First-principles data

Ba2YNbO6 (Fm-3m); r²SCAN; magnetic moment per atom 0.00 μB/atom
rhombohedral MgVO3 (No. 148), moments aligned ferromagnetically; HISS; magnetic moment per atom 0.20 μB/atom